According to dielectric-dependent PBE0, the 4H-SiC/amorphous LaScO₃ interface (remark: a learned potential made the glass) has a calculated electronic band gap of the insulating layer of 5.46 eV.

At the dielectric-dependent PBE0 level, the Si/amorphous Sc₀.₈Si₀.₂O₁.₆ interface (remark: a learned potential made the glass; this method failed its lab check) shows a calculated electronic band gap of the insulating layer of 6.486 eV.

According to dielectric-dependent PBE0, amorphous TaYO4 on GaSb (remark: a learned potential made the glass; this method failed its lab check) has a calculated electronic band gap of the insulating layer of 5.931 eV.

According to dielectric-dependent PBE0, amorphous Al0.5Ti0.5O1.27N0.32 on GaN (remark: a learned potential made the glass) has a calculated electronic band gap of the insulating layer of 4.30 eV.